PBE0 run on bixbyite In2O3, Zn at the In position adjacent to Zn at the In position (remark: the host may rearrange around Zn_In–Zn_In(+1)) finished: (0/+1) thermodynamic transition level above the valence band edge = 0.99 eV
r2SCAN+rVV10 with HSE06 band edges run on HfSe3 (#11), I at the Se position, atomic position 2e: 0.74, 0.25, 0.45 (remark: further charges may be stable) finished: (0/+1) thermodynamic transition level above the valence band edge = 0.90 eV, (0/+1) thermodynamic transition level below the conduction band edge = 0.04 eV
HSE06 run on C (#227), N substitutional finished: (0/+1) thermodynamic transition level above the valence band edge = 3.48 eV, (0/+1) thermodynamic transition level below the conduction band edge = 1.82 eV, (−1/0) thermodynamic transition level above the valence band edge = 4.59 eV, (−1/0) thermodynamic transition level below the conduction band edge = 0.72 eV [experimental value: C (diamond, Fd-3m): defect level below the conduction band = 1.7 eV (for N, donor)]
DD-RSH-CAM run on C6H5Cl2NaO4S (#14), vacancy on the C sublattice, atomic position 4e: 0.42, 0.07, 0.75 finished: (0/+1) thermodynamic transition level above the valence band edge = 1.22 eV, (0/+1) thermodynamic transition level below the conduction band edge = 5.50 eV